Simulation summary

When CrNi₁₅Sb₄ (P4/mmm, no. 123) is calculated with DFT (r2SCAN), the nearest-neighbour Cr–Ni distance is 2.50 angstrom, the distance between nearest nickel atoms is 2.50 angstrom and the nearest-neighbour Ni–Sb distance is 2.58 angstrom. When CuTiS₃ (Pnma, no. 62) is calculated with DFT (r2SCAN), the nearest-neighbour Cu–S distance is 2.23 angstrom and the nearest-neighbour Ti–S distance is 2.36 angstrom. When Rb3Na2RhF9 (P-3m1) is calculated with DFT (r2SCAN), the nearest-neighbour Rh–F distance is 1.92 angstrom, the nearest-neighbour Na–F distance is 2.16 angstrom and the nearest-neighbour Rb–F distance is 2.74 angstrom. We ran r2SCAN+rVV10 on SrZn2Sb2 (P-3m1) and found that its nearest-neighbour Zn–Sb distance is 2.69 angstrom and its nearest-neighbour Sr–Sb distance is 3.32 angstrom.